Simulation summary

crystal; functional; remark; low-frequency dielectric constant
amorphous ZnO–WO3–GeO2–SiO2 (50 mol% ZnO, 20 mol% WO3, 15 mol% GeO2, 15 mol% SiO2); r2SCAN meta-GGA; a learned potential made the glass; 10.4
amorphous SiO2–La2O3–TiO2–TeO2 (50 mol% SiO2, 13.6 mol% La2O3, 19.3 mol% TiO2, 17 mol% TeO2); r2SCAN meta-GGA; a learned potential made the glass; 13.326